Calculated properties

- HgLi2SiS2Se2 (Aem2): DFT (PBEsol) conventional cell volume 709.8 Å³, number of atoms in the cell 32
- Al6NiCuRh4 (C2/m): SOGGA11 unit cell volume (24 atoms) 323.0 Å³